Calculated properties

* Cd3Sb2 in Pn-3m: GGA-PBEsol unit-cell volume (Z = 2) 298.1 Å³
* ScPtRhIn intermetallic in F-43m, cubic: optB88-vdW cell volume V (Z = 4) 278.4 Å³, volume per atom 17.40 Å³
* barium bromosilicate (Ba₅SiO₄Br₆) in C2/c, monoclinic: r²SCAN+rVV10 volume of the unit cell (64 atoms) 1711 Å³, volume per atom 26.73 Å³
* Li₆ZnGa₂ intermetallic in C2/m, monoclinic: GGA-PBEsol conventional cell volume 313.1 Å³, number of formula units Z 2
* CuAu-ordered AlGaN₂: revPBE+D3(BJ) cell volume V 43.23 Å³, number of atoms in the cell 4, volume per atom 10.81 Å³
* Ti₃VMo intermetallic in P2₁/m, monoclinic: r²SCAN unit cell volume 161.9 Å³, number of atoms in the cell 10, volume per atom 16.19 Å³
* cesium tin oxide Cs₂Sn₂O₅ in C2/m, monoclinic: MACE-MPA-0 (machine-learned potential) volume of the conventional unit cell (18 atoms) 379.0 Å³
* AsCs₂Li₄Sb in Pmm2, orthorhombic: r²SCAN unit cell volume 235.7 Å³, number of formula units Z 1
* B1 lithium chloride: PBE+SOC unit cell volume 138.6 Å³, number of formula units Z 4
* AsSeS in C2: r²SCAN+D4 volume of the unit cell 307.7 Å³, number of atoms in the cell 12, volume per atom 25.64 Å³
* YCo2SiAs in Fmm2: r²SCAN volume of the conventional unit cell (20 atoms) 301.4 Å³
* NbS₂Se₂W in P-6m2, hexagonal: PBE+D3(BJ) cell volume V 115.2 Å³, number of formula units Z 1
* niobium silicide Nb₂Si in I4/mcm, tetragonal: DFT-LDA unit cell volume (Z = 4) 187.8 Å³, volume per atom 15.65 Å³
* zinc monoxide (ZnO) in F-43m, cubic: r²SCAN unit cell volume 94.37 Å³, number of atoms in the cell 8
* Cd₄MgSeTe₄ in R3m, rhombohedral: PET-OMAD-S+D3(BJ) (machine-learned potential) unit cell volume (hexagonal axes) 947.8 Å³, number of formula units Z 3, volume per atom 31.59 Å³
* Ca4Ag16Bi3Sb in P-43m: r²SCAN volume of the conventional unit cell 512.3 Å³, number of atoms in the cell 24
* indium hafnium oxide In₂Hf₂O₇ in C2/m, monoclinic: GGA-PBEsol conventional cell volume 328.9 Å³, number of formula units Z 2
* ScRu2RhC in P4/mmm: r²SCAN unit cell volume 66.70 Å³, number of atoms in the cell 5
* Rb3KCu2Sb2 in Pm: r²SCAN cell volume V 283.1 Å³, number of formula units Z 1, volume per atom 35.39 Å³
* SnGeSe2 in P4/mmm: PET-OMAD-S (machine-learned potential) unit cell volume 95.73 Å³, number of formula units Z 1
* TiRu₂ intermetallic in I4₁/amd, tetragonal: PET-MAD-S 1.6 (machine-learned potential) volume of the conventional unit cell (Z = 8) 343.8 Å³
* MnCu₄Sn intermetallic in R3m, rhombohedral: PET-OMat-S (machine-learned potential) unit cell volume (hexagonal axes, 18 atoms) 256.6 Å³, volume per atom 14.26 Å³
* GeNSr₃ in Cmcm, orthorhombic: r²SCAN+rVV10 unit cell volume 533.4 Å³, number of atoms in the cell 20
* InMo7 in Im-3m: GGA-PBE conventional cell volume 261.2 Å³, number of formula units Z 2, volume per atom 16.32 Å³